Computed values

## amorphous Mg54Si46 oxynitride with 39% N
HSE06 results
remark: a learned potential made the glass
calculated electronic band gap taking tail states into account: 3.862 eV